Calculated properties

- Bi1 Ge2 Pd9 (space group P4/mmm, no. 123): DFT-r2SCAN C11 208 GPa, C12 140 GPa, C13 138 GPa, C33 215 GPa, C44 58.1 GPa, C66 55.8 GPa
- Ca2 Cu3 Ge4 Ir1 (space group P-4m2, no. 115), Mössbauer hyperfine parameters of 193Ir: DFT-r2SCAN Ir Mössbauer isomer shift with respect to iridium metal 0.15 mm/s
- TlNiPdF5 (space group Imma): r2SCAN+U mean atomic volume 15.0 A^3/atom
- Ba2 C2 F3 O6 Y1 (space group Pbcn, no. 60), Va(F) defect, site 4c at 0 0.1 0.25, in the growth that favours it most: r2SCAN with HSE06 band edges (remark: further charges may be stable) energy of defect formation with the Fermi level at the gap centre 1.00 eV